Computed values

With PBEsol, we obtain for Al3GaSb3Bi (space group Pmm2, orthorhombic) a cell volume (Z = 1) of 238.1 Å³ and a volume per atom of 29.76 Å³.

Calculations on scandium chloride (space group R-3, rhombohedral) with PET-OMat-S+D3(BJ) (machine-learned potential) yield a unit cell volume (hexagonal axes) of 618.3 Å³ and a number of atoms in the cell of 24.

With r2SCAN+rVV10, we obtain for KPt2S3 (space group R-3m, rhombohedral) a unit cell volume (hexagonal axes) of 810.4 Å³ and a number of formula units Z of 6.

Calculations on fcc copper with LDA yield a unit-cell volume (4 atoms) of 43.58 Å³ and a volume per atom of 10.89 Å³.

Calculations on full-Heusler LiRhGa2 with LDA yield a volume of the conventional unit cell of 210.6 Å³, a number of formula units Z of 4 and a volume per atom of 13.17 Å³.

With PET-OMat-S (machine-learned potential), we obtain for MgIn2SiSn2 (space group Ibam, orthorhombic) (remark: doubtful: it relaxed to a cell whose proportions differ from the given one's by over 8%) a conventional cell volume of 632.1 Å³ and a number of formula units Z of 4.

Calculations on Ba3SiS5 (space group Pnma) with r2SCAN yield a unit cell volume of 986.4 Å³ and a number of formula units Z of 4.

With MACE-MPA-0 (machine-learned potential), we obtain for Mn4Fe8CoNi (space group C2) a unit-cell volume (28 atoms) of 309.8 Å³ and a volume per atom of 11.06 Å³.

Calculations on La2Ni2Zn (space group Immm) with r2SCAN+rVV10 yield a unit-cell volume of 199.9 Å³, a number of atoms in the cell of 10 and a volume per atom of 19.99 Å³.

Calculations on LiGaGeSi4As2 (space group P3m1, trigonal) with r2SCAN+rVV10 yield a cell volume V of 186.5 Å³ and a number of formula units Z of 1.

With PBEsol, we obtain for SnHg4Se4Te (space group I-4m2) a cell volume of 630.5 Å³, a number of atoms in the cell of 20 and a volume per atom of 31.52 Å³.

Calculations on CoNi5 (space group Cmmm) with PBEsol yield a cell volume V (12 atoms) of 124.6 Å³.

With HSE06, we obtain for Mg3Y2O6 (space group R3m, rhombohedral) a unit cell volume (hexagonal axes) of 449.5 Å³ and a number of atoms in the cell of 33.

With r2SCAN+U, we obtain for NaLa2FeO6 (space group P21/c, monoclinic) a cell volume of 250.4 Å³ and a number of formula units Z of 2.

With PET-OMat-S+D3(BJ) (machine-learned potential), we obtain for MgMnTe2 (space group P3m1, trigonal) (remark: not the ground state) a cell volume of 127.2 Å³ and a number of atoms in the cell of 4.

With GFN1-xTB (tight binding), we obtain for Sn3Si5Ge4 (space group P31m, trigonal) a volume of the unit cell (Z = 1) of 303.4 Å³ and a volume per atom of 25.29 Å³.

Calculations on RbB3C5 (space group Amm2, orthorhombic) with PBEsol yield a unit cell volume (Z = 2) of 267.5 Å³ and a volume per atom of 14.86 Å³.

With r2SCAN, we obtain for SrCa3Ag (space group Pm-3m) a unit cell volume (5 atoms) of 206.8 Å³.

Calculations on Hg2GeSiAs4 (space group I-4, tetragonal) with HSE06 yield a cell volume V (16 atoms) of 393.0 Å³ and a volume per atom of 24.56 Å³.

With PBE, we obtain for Cr4GaB2C (space group P63/mmc, hexagonal) a volume of the unit cell (16 atoms) of 161.6 Å³ and a volume per atom of 10.10 Å³.

Calculations on BaCu2Te2 (space group I4/mmm, tetragonal) with PET-OMat-S+D3(BJ) (machine-learned potential) yield a volume of the unit cell (Z = 2) of 247.5 Å³.

With r2SCAN+U, we obtain for MgTi3O4 (space group Pm-3m) a volume of the conventional unit cell of 82.80 Å³ and a number of atoms in the cell of 8.

With PBEsol, we obtain for Sr2PdTeO6 (space group I4/m, tetragonal) a unit cell volume of 265.0 Å³, a number of atoms in the cell of 20 and a volume per atom of 13.25 Å³.

With rev-vdW-DF2, we obtain for silicon tetrafluoride (space group I-43m, cubic) a conventional cell volume of 160.6 Å³, a number of formula units Z of 2 and a volume per atom of 16.06 Å³.

With PBE, we obtain for RbLi2H3 (space group P-3m1) a unit-cell volume (Z = 1) of 80.94 Å³ and a volume per atom of 13.49 Å³.

Calculations on Hg2SeTe (space group I-42d) with PET-OMat-S (machine-learned potential) yield a unit-cell volume of 540.6 Å³ and a number of formula units Z of 4.

With r2SCAN+rVV10, we obtain for PrScCl6 (space group P-6, hexagonal) a volume of the conventional unit cell (8 atoms) of 191.1 Å³ and a volume per atom of 23.89 Å³.

Calculations on Fr6Te2SeS (space group P3, trigonal) with r2SCAN yield a unit cell volume of 504.9 Å³, a number of atoms in the cell of 10 and a volume per atom of 50.49 Å³.

Calculations on RbCdICl2 (space group P4/mbm, tetragonal) with r2SCAN yield a unit cell volume (10 atoms) of 316.7 Å³ and a volume per atom of 31.67 Å³.

Calculations on YZrGa4 (space group I-4m2) with r2SCAN yield a unit cell volume of 459.6 Å³ and a number of formula units Z of 4.

Calculations on V2SiN (space group P4/mmm) with PBE (remark: not the ground state) yield a unit-cell volume (4 atoms) of 47.47 Å³.

With r2SCAN, we obtain for TiCrRuAl (space group F-43m, cubic) a conventional cell volume of 227.0 Å³ and a number of formula units Z of 4.